When Al3GaTa6 [Amm2] is calculated with r²SCAN, the cell volume V (20 atoms) is 332.6 Å³ and the volume per atom is 16.63 Å³.